Calculated properties

According to AM05, gamma′-Ni3Al in Pm-3m, cubic ((001) biaxial strain, ε_∥ = +2%, ε_⊥ = 0) has a net moment of 0.2 μB per atom. Experimentally, unstrained Ni3Al (L12, Pm-3m) has a saturation moment per atom of 0.0575 μB.
At the r2SCAN level, C1 Co2 Mg1 Mn1 in P4/mmm, tetragonal shows a net moment of 0.0 μB per atom.
According to r2SCAN+rVV10, Ba2BiFeSe5 in Pnma has a net moment of 0.0 μB per atom.
At the HSEsol level, Bi1 Ir1 La12 Mg6 O36 Pt4 in P-1, triclinic shows a net moment of 0.0 μB per atom.
According to r2SCAN+rVV10, As1 Sb3 Te6 in P2_1/m, monoclinic has a net moment of 0.0 μB per atom.
According to LDA, HoFeO3 in Pnma (remark: 4f moments left out) has a net moment of 0.2 μB per atom. Experiment gives HoFeO3 (Pnma) a saturation moment per atom of 0.0082 μB (orthoferrite, in a saturating field, weak ferromagnetic moment of canted antiferromagnet).
According to r2SCAN+rVV10, double perovskite NaLaMgTeO6 has a net moment of 0.0 μB per atom.
At the r2SCAN+rVV10 level, Cr4 Ge1 Si1 W2 in P4/mmm, tetragonal shows a net moment of 0.5 μB per atom.
According to r2SCAN, Co2Pd9Cu in P4/mmm has a net moment of 0.6 μB per atom.
At the r2SCAN level, Ge4 La5 Y1 in Cc, monoclinic (remark: the magnetic order is undecided) shows a net moment of 0.1 μB per atom.
At the LDA+SOC level, MgMnCu2N in P4/mmm (remark: not the ground state) shows a net moment of 0.4 μB per atom.
At the r2SCAN+U+rVV10 level, Ag1 Br6 Cs2 Fe1 in Fm-3m, cubic shows a net moment of 0.0 μB per atom.
According to r2SCAN+U, F5 La1 Mn1 in C2/c, monoclinic has a net moment of 0.0 μB per atom.
At the r2SCAN+U level, La16 Ni8 O33 in I-4, tetragonal shows a net moment of 0.2 μB per atom.
According to r2SCAN+rVV10, Al2 Hg1 Te4 in I-4, tetragonal has a net moment of 0.0 μB per atom.
According to HSE06, Cu1 Ru1 W1 in I4mm, tetragonal (lattice fixed to that of NbRuCu) has a net moment of 0.3 μB per atom.
At the r2SCAN level, Al1 Fe7 N2 in Fm-3m, cubic shows a net moment of 1.7 μB per atom.
At the r2SCAN+U level, Ba2 Fe1 O6 Sb1 in Fm-3m, cubic shows a net moment of 0.0 μB per atom.
At the r2SCAN+U level, CsVF3 in Pm-3m shows a net moment of 0.0 μB per atom.
According to PBEsol, Al1 Fe6 Ga1 Si4 in P6/mmm, hexagonal has a net moment of 0.7 μB per atom.
At the r2SCAN level, hexagonal YGaO3 in P6_3cm, hexagonal shows a net moment of 0.0 μB per atom.
At the r2SCAN+rVV10 level, an atomically thin sheet of Br6 Mn1 V2 in C2/m, monoclinic (2-layer) (remark: not the ground state) shows a net moment of 1.2 μB per atom.
At the PBEsol level, B4 Mn2 W1 in Immm, orthorhombic shows a net moment of 0.5 μB per atom.
At the r2SCAN level, thiospinel CuTi2S4 in Fd-3m, cubic shows a net moment of 0.1 μB per atom.